We ran DFT-PBEsol on the neutral S_Se defect (site 1 of 2) in a sheet of Hf₃S₃Se₂Te (27-atom cell) and found that its work function is 5.07 eV. When monoclinic Zn-In-Ga compound Zn₂In₃Ga₄ (#12) is calculated with DFT-r2SCAN, the formation energy is 0.08 eV per atom. We ran DFT-r2SCAN on NaAmBO3 (C2/m) and found that its mean Bader charge (Na) is 0.87 e, its mean Bader charge (Am) is 1.57 e, its mean Bader charge (B) is 2.37 e and its mean Bader charge (O) is -1.60 e. We ran DFT-HSE06 on the Hf_Al–Si_Al complex in wurtzite AlN (#186) (remark: the host may rearrange around Hf_Al–Si_Al(-2)) and found that its net spin moment (charge -2) is 0 μB. When monoclinic Na₂Pb₂OsO₆ (sodium lead osmium oxide) (#12) is calculated with DFT-r2SCAN, the sizes of spin moments (with spin-orbit coupling, Os) is 0.89 μB and the net spin moment (with spin-orbit coupling) is 1.88 μB per formula unit. When tetragonal K₃Nb(O₂)₄ (#121) is calculated with DFT-r2SCAN, the elastic constant (C11) is 89.1 GPa, the elastic constant (C12) is 28.6 GPa, the elastic constant (C13) is 16.9 GPa, the elastic constant (C33) is 54.3 GPa, the elastic constant (C44) is 12.7 GPa and the elastic constant (C66) is 16.9 GPa. When monoclinic MgPt₆B₃ (magnesium platinum boride) (#8) is calculated with DFT-r2SCAN, the unscreened plasma energy of free electrons is 3.49 eV, the least unscreened plasma energy over polarisations is 2.66 eV, the lowest plasmon is 16.89 eV, the plasmonic quality −ε1/ε2 at 633 nm is 0.20, the sunlight absorbed by an opaque piece is 39 % and the daylight through a 10 nm film is 22 %. When monoclinic Na₂(NH₃)H₂ (#8) is calculated with r2SCAN+rVV10, the electron mass (at 11° from a) is 0.77 m_e, the electron mass (along b) is 1.2 m_e and the electron mass (at 11° from the normal to the ab plane) is 2.1 m_e. We ran r2SCAN + SOC on electrons in thortveitite-type Sc2Ge2O7 (C2/m) and found that its Seebeck coefficient at 300 K (doping 1e+18 per cm³) is -625 μV/K, its Seebeck coefficient at 300 K (doping 1e+19 per cm³) is -427 μV/K, its Seebeck coefficient at 300 K (doping 1e+20 per cm³) is -236 μV/K and its Seebeck coefficient at 300 K (doping 1e+21 per cm³) is -90 μV/K. We ran DFT-HSE06 on the V_Si defect in monoclinic Cu₂MgSiTe₃S (#8) (remark: further charges may be stable) and found that its transition level above valence band (-2/-3) is 1.29 eV and its transition level below conduction band (-2/-3) is 0.43 eV. We ran DFT-r2SCAN on RuCuCo (Pmm2) and found that its density is 10.05 g/cm³, its mean distance to the nearest neighbour is 2.477 Å, its lattice constant a is 2.624 Å, its lattice constant b is 3.692 Å, its lattice constant c is 7.622 Å and its mean distance from the Cu site to its 12 nearest neighbours is 2.582 Å. When NiGe (101) [Pnma] with a NiTe₂ (0001) [P3̄m1] overlayer is calculated with r2SCAN+rVV10, the work of separation is 1.59 J/m², the shortest distance across is 2.50 Å and the contact potential is -0.02 eV. When a CuGaTe₂ (110) [I4̄2d]/CuInTe₂ (110) [I4̄2d] junction is calculated with DFT-HSE06 (remark: this method missed its lab check), the conduction offset (film less substrate) is 0.41 eV. We ran DFT-r2SCAN on CaHfGe2O7 (C2) and found that its quadrupole coupling size (Hf) is 1167 MHz, its highest NQR line (Hf) is 237 MHz, its field gradient Vzz (Ge) is 5.26 ×10²¹ V/m², its field gradient's asymmetry (Ge) is 0.68, its quadrupole coupling size (Ge) is 24.9 MHz and its highest NQR line (Ge) is 4.00 MHz. We ran rev-vdW-DF2 on monoclinic ordered Rb₂PdAs₁.₅P₀.₅ (#6) and found that its energy of mixing from Rb2PdP2 and Rb2PdAs2 in the Cmcm structure is 2.744 meV/atom. When tetragonal Ni₂B (nickel boride) (#140) is calculated with DFT-r2SCAN, the electrons per atom (filled shells, Ni 3d) is 8.8, the band centre from the Fermi level (filled shells, Ni 3d) is -2.36 eV, the electrons per atom (filled shells, B 2p) is 2.7 and the band centre from the Fermi level (filled shells, B 2p) is -5.46 eV. We ran r2SCAN+rVV10 on orthorhombic NbCuSiSb (#59) and found that its volume is 17.1 Å³ per atom. When monoclinic Li₃Mg₂MoO₆ (lithium magnesium molybdenum oxide) (#12) is calculated with r2SCAN+U, the energy above hull is 30 meV/atom and the density is 3.90 g/cm³. When ε-Fe2N-type W₂C is calculated with PBEsol + SOC, the plasma energy (a) is 4.4 eV and the plasma energy (c) is 4.6 eV. We ran DFT-PBEsol on hexagonal Ca-Ni-Cu compound CaNiCu₄ (#187) and found that its lowest optical phonon at the zone centre (negative if imaginary) is 113.6 cm⁻¹, its resistivity from phonons at 300 K (in the basal plane) is 6.659 μΩ cm, its resistivity from phonons at 300 K (along c) is 6.585 μΩ cm, its electron-phonon coupling constant λ is 0.142 and its electrons' mean free path at 300 K is 21.66 nm. When diffusion of oxygen-site chlorine via oxygen vacancies in rutile SnO₂ (+3 charge state) is calculated with DFT-HSE06 (remark: this method missed its lab check), the migration barrier (in all three dimensions) is 1.86 eV. When tetragonal Mg-Ga-Al compound MgGaAl (#141) is calculated with DFT-r2SCAN, the formation energy is -0.04 eV per atom. When monoclinic Ce₂SbS₅Br (#14) is calculated with DFT-r2SCAN, the electrons per atom (filled shells, Ce 5d) is 1.7, the electrons per atom (filled shells, Ce 4f) is 1.2, the band centre from the valence band top (filled shells, Ce 4f) is -0.31 eV, the electrons per atom (filled shells, Sb 5s) is 1.7, the band centre from the valence band top (filled shells, Sb 5s) is -9.14 eV and the electrons per atom (filled shells, Sb 5p) is 2.4. When PbSnS2 (R-3m) is calculated with r2SCAN+rVV10, the volume is 25.2 Å³ per atom.